Formula	Symmetry	Theory	Result	experiment
In2GaNpCl6	R3, rhombohedral	r2SCAN+rVV10	saturation magnetization 0.16 T	-
Ba3FeS5	Pnma, orthorhombic	r2SCAN+rVV10	saturation magnetization 0.19 T; spin polarisation P(E_F) 100 %	-
GdBiCr2O8	Imm2, orthorhombic	r2SCAN+U	saturation magnetization 0.35 T	-
Zr2MnFe3	R-3m	r²SCAN	saturation magnetization 0.91 T; spin polarisation P(E_F) 14 %	-
Co5Ni4Rh	P1, triclinic	r²SCAN	saturation magnetization 1.39 T; spin polarisation P(E_F) -70 %	-
NbCrP	Pnma, orthorhombic	r²SCAN	saturation magnetization 0.53 T; spin polarisation P(E_F) -3 %	-
orthorhombic Fe3B	Pnma, orthorhombic	r²SCAN	saturation magnetization 2.09 T; spin polarisation P(E_F) -32 %	Fe3B (tetragonal, I-4): saturation magnetisation = 1.61 T (298 K)
CoV3Sb2(PO4)6	P1	r2SCAN+U	saturation magnetization 0.20 T	-
Zr5Mn4Ni	P4/mmm, tetragonal	r²SCAN	saturation magnetization 0.036 T; spin polarisation P(E_F) -3 %	-
Co2Pt	I4/mmm, tetragonal	r²SCAN	saturation magnetization 1.31 T; spin polarisation P(E_F) -63 %	-
Ti5NbC4	C2/m	r²SCAN	saturation magnetization 0.060 T; spin polarisation P(E_F) 23 %	-
V6WFe5	Immm	r²SCAN	saturation magnetization 0.28 T; spin polarisation P(E_F) 35 %	-
RbLi2MoBr8	P-1, triclinic	r2SCAN+U+rVV10	saturation magnetization 0.034 T; spin polarisation P(E_F) 92 %	-
Mn2VF8	I-42m, tetragonal	r2SCAN+U	saturation magnetization 1.04 T	-
YbRh6As4	P-6m2, hexagonal	r²SCAN	saturation magnetization 0.009 T; spin polarisation P(E_F) -31 %	-
Ti5FeIr4	P4/mmm	r²SCAN	saturation magnetization 0.049 T; spin polarisation P(E_F) 28 %	-